Computed values

DFT-r2SCAN gives the Ta-Cr-Ru compound Ta6CrRu in I4/mmm a bulk elastic modulus of 226 GPa.
DFT-r2SCAN gives TlCu2Se2 in I4/mmm a bulk elastic modulus of 43 GPa.
DFT-r2SCAN gives Rb2Ba22Si8O39 in P4/m a bulk elastic modulus of 75 GPa.
DFT-r2SCAN predicts that the Mg-Ag-In compound Mg2AgIn in P4/mmm has a bulk elastic modulus of 54 GPa.
DFT-HSE06 gives MgPt2Zn3 in P6/mmm a bulk elastic modulus of 121 GPa.
DFT-r2SCAN gives strontium lanthanum hafnium oxide (SrLa2HfO6) in R3 a bulk elastic modulus of 111 GPa.
HSE06+D3 predicts that Sc2S2Se in R-3m has a bulk elastic modulus of 32 GPa.
DFT-r2SCAN gives iron nickel phosphide (Fe3NiP2) in Amm2 a bulk elastic modulus of 182 GPa.
DFT-r2SCAN predicts that WMnIr6 in P4/mmm has a bulk elastic modulus of 330 GPa.
PET-MAD-S 1.6 (machine-learned potential) predicts that Hg2SnGeP4 in I-4 has a bulk elastic modulus of 67 GPa.
DFT-r2SCAN gives barium manganese nitride (Ba5MnN5) in C2/m a bulk elastic modulus of 37 GPa.
SevenNet-l3i5 (machine-learned potential) gives Fe3Co3Pd2 in Fmmm a bulk elastic modulus of 168 GPa.